Computed values

Formula	Symmetry	Method	Remark	Result
amorphous Si oxynitride with 16% N	-	r2SCAN+rVV10	a learned potential made the glass; the cells have voids; this method failed its lab check; its conductivities tend to be low	Allen-Feldman thermal conductivity (100 K) 0.451 W/(m K); Allen-Feldman thermal conductivity (150 K) 0.657 W/(m K); Allen-Feldman thermal conductivity (200 K) 0.804 W/(m K); Allen-Feldman thermal conductivity (250 K) 0.911 W/(m K); Allen-Feldman thermal conductivity (400 K) 1.11 W/(m K); Allen-Feldman thermal conductivity (500 K) 1.18 W/(m K)
CaInP	Pnma, orthorhombic	r2SCAN+rVV10	-	energy above hull 95 meV/atom; cohesive energy 3.63 eV/atom; density 4.07 g/cm³